{"compound": "RbHoO2(0001)/MgGeP2(100), fit 2", "method": "r2SCAN+rVV10", "separation work [J/m2]": 0.414, "shortest nearest-neighbour distance across the interface [Å]": 3.50, "interfacial dipole [eV]": -4.00}
{"compound": "ZnTiF6·6H2O", "space_group": "R-3", "method": "r2SCAN+rVV10", "mean vibrational wavenumber of the Zn sublattice [1/cm]": 161, "mean vibrational wavenumber of the Ti sublattice [1/cm]": 358, "mean vibrational wavenumber of the O sublattice [1/cm]": 399, "mean vibrational wavenumber of the H sublattice [1/cm]": 1681, "mean vibrational wavenumber of the F sublattice [1/cm]": 275}
{"compound": "Ag6RhF12", "space_group": "R-3, no. 148", "method": "r2SCAN meta-GGA", "Fermi-level DOS projected onto Ag 4d orbitals (per eV per Ag atom)": 0.53, "Fermi-level DOS projected onto Rh 4d orbitals (per eV per Rh atom)": 0.79, "Fermi-level DOS projected onto F 2p orbitals (per eV per F atom)": 0.14}
{"compound": "PuPS4", "space_group": "P-1", "method": "r2SCAN+rVV10", "nearest-neighbour P–S distance [Å]": 2.00, "nearest-neighbour Pu–S distance [Å]": 2.78}
{"compound": "Na4Ba3SrAs4", "space_group": "P-43m", "method": "CAM-B3LYP", "volume per atom [Å³ per atom]": 34.1}
{"compound": "AgNbS2", "space_group": "P-6m2, no. 187", "method": "r2SCAN+rVV10", "ΔH_f [eV atom⁻¹]": -0.95}
{"compound": "Ru2Ag3As5", "space_group": "Cmc2_1, no. 36", "method": "r2SCAN+rVV10", "net magnetic moment μ [Bohr magnetons per atom]": 0.00}
{"compound": "Sr6NiIr", "space_group": "C2/m, no. 12", "method": "r2SCAN+rVV10", "fractional change in magnetic moment per fractional change in volume": 3.59, "bulk modulus of elasticity [GPa]": 17.1}
{"compound": "Sr2ZnAs2", "space_group": "Ibam, no. 72", "system": "at a temperature of 300 K", "method": "r2SCAN+rVV10", "κ_ph ∥ a [W/(m·K)]": 2.2, "lattice contribution to the b-axis thermal conductivity [W/(m·K)]": 1.9, "lattice thermal conductivity κ_l in the c direction [W/(m·K)]": 2.5}
{"compound": "AgAlO2", "space_group": "Pna2_1, no. 33", "method": "r2SCANh", "calculated E_gap [eV]": 2.13, "experimental value": "band gap = 2.95 eV (orthorhombic β)"}
{"compound": "TlAuUS3", "space_group": "Cmcm, no. 63", "method": "r2SCAN+rVV10", "conduction-band effective mass [mₑ]": 3.60}
{"compound": "HfZr3O8", "space_group": "P1", "system": "F on O's site, site 1a at 0.34 0.36 0.4", "method": "r2SCAN with HSE06 band edges", "PL FWHM (300 K, hole capture, initial charge 0) [eV]": 0.59}
{"compound": "MoCrNi2", "space_group": "P4/mmm", "method": "r2SCAN meta-GGA", "site-resolved magnetic moment (Mo) [Bohr magnetons]": -0.69, "site-resolved magnetic moment (Cr) [Bohr magnetons]": 2.09, "site-resolved magnetic moment (Ni) [Bohr magnetons]": 0.15}
{"compound": "Fe2TiAl", "space_group": "Fm-3m", "system": "j: 1.0, double counting: fixed, bands: pbesol, kelvin: 600", "method": "PBEsol+DMFT at 600 K with J = 1 eV and a fixed double counting", "minimum of the magnetic-ion character at the VBM and at the CBM (DMFT, 0 if gapless or if the gap is set by a wide band) [%]": 0.00}
{"compound": "Ca5SiO4(PO4)2", "space_group": "P2_12_12_1, no. 19", "method": "r2SCAN meta-GGA", "average Ca Bader charge [e]": 1.64, "average Si Bader charge [e]": 3.30, "average P Bader charge [e]": 3.86, "average O Bader charge [e]": -1.60}
{"compound": "Ba2LaZrO6", "space_group": "C2/m, no. 12", "system": "under uniaxial strain of -0.8% in the [010] direction", "method": "optB88-vdW", "DOS near E_F (about ±0.2 eV) [states/eV per atom]": 1.086}
{"compound": "Sc2RhGa3", "space_group": "P6_3/mmc, no. 194", "method": "r2SCAN meta-GGA", "lightness (L*)": 77, "CIE a*": 0.00, "CIE 1976 b* coordinate": 8, "CIELAB chroma C*": 8}
{"compound": "Sr2Ti4O9F2", "space_group": "C2/m", "method": "r2SCAN meta-GGA", "electronic contribution to the dielectric constant": 4.58, "vibrational part of the static dielectric constant": 28.6, "refractive index": 2.14, "birefringence Δn": 0.105, "R (below E_g)": 0.132, "optical polarizability [Å³ per formula unit]": 27.1}
{"compound": "Sb4AlP5", "space_group": "I-4m2, no. 119", "method": "DFT-LDA", "remark": "doubtful: it includes the strain energy of another functional's geometry", "ΔH_f [eV atom⁻¹]": 0.27}
{"compound": "NaS2", "space_group": "I-42d", "system": "F on S's site, site 16e at 0.03 0.25 0.3", "method": "HSE06 hybrid DFT", "remark": "further charges may be stable", "(+/0) charge transition level above the VBM [eV]": 0.02, "(+/0) charge transition level below the CBM [eV]": 3.07, "(0/-) charge transition level above the VBM [eV]": 1.31, "(0/-) charge transition level below the CBM [eV]": 1.78}
{"compound": "CrF5", "space_group": "P212121", "method": "HSE06 hybrid DFT", "calculated smallest valence-to-conduction band separation at the same k-point [eV]": 3.17}
{"compound": "amorphous Hf-Si-La-O (cation ratio Hf:Si:La = 52:26:22)", "method": "r2SCAN+rVV10", "remark": "a learned potential made the glass", "density [g/cc]": 6.95}
{"compound": "BaBiBS4", "space_group": "C2/m", "system": "holes", "method": "HSE06+SOC", "thermopower at 300 K for a doping level of 1e+18 cm⁻³ [μV/K]": 518, "thermopower at 300 K for a doping level of 1e+19 cm⁻³ [μV/K]": 323, "thermopower at 300 K for a doping level of 1e+20 cm⁻³ [μV/K]": 146, "thermopower at 300 K for a doping level of 1e+21 cm⁻³ [μV/K]": 45}
{"compound": "La2VAgN", "space_group": "P4/mmm, no. 123", "method": "r2SCAN meta-GGA", "volume-normalised absorption cross-section of a small spherical particle in water over 400–700 nm [μm²/μm³]": 24, "volume-normalised absorption cross-section of a small spherical particle in water over 700–1350 nm [μm²/μm³]": 7.1}
{"compound": "La5Si4", "space_group": "P41212", "system": "interstitial N", "method": "r2SCAN meta-GGA", "binding energy of an extra nitrogen atom to the host lattice [eV]": 2.38, "relaxation volume of one N interstitial [Å3]": -4.2, "ΔM_tot of the cell on adding one N atom [Bohr magnetons]": -1.65}
{"compound": "Pb2SSe", "space_group": "P3m1, no. 156", "method": "GGA-PBEsol", "conduction-band effective mass [mₑ]": 0.27}
{"compound": "Bi12SnO20", "space_group": "I23, no. 197", "system": "Cr at the Bi position (Cr_Bi)", "method": "r2SCAN, against HSE06's band edges", "donor energy level below the bottom of the conduction band [eV]": 1.66, "energy of the defect's acceptor level (E_VBM = 0) [eV]": 2.81, "ionisation energy of the defect's deepest level with respect to the closer band edge [eV]": 1.66}
{"compound": "MnSnSe4", "space_group": "P2/m, no. 10", "method": "r2SCAN+rVV10", "net magnetic moment μ [Bohr magnetons per atom]": 0.00}
{"compound": "Ti2TaC", "space_group": "P6_3/mmc, no. 194", "method": "WC", "DOS near E_F (about ±0.2 eV) [states/eV per atom]": 0.949}
{"compound": "LaPd5Ga7", "space_group": "Imm2, no. 44", "method": "r2SCAN meta-GGA", "reflectance at a wavelength of 450 nm [%]": 51, "reflectance at a wavelength of 550 nm [%]": 55, "reflectance at a wavelength of 633 nm [%]": 60, "reflectance at a wavelength of 650 nm [%]": 61}
{"compound": "Ba4Sc3O10", "space_group": "I4/mmm", "method": "r2SCAN meta-GGA", "g(E_F) [per eV per atom]": 0.64}
{"compound": "(001)-oriented BiS2 surface", "space_group": "C2/m, no. 12", "system": "top layer S, then S and Bi", "method": "r2SCAN+rVV10", "isotropic surface stress f (tensile positive) [N/m]": 0.1}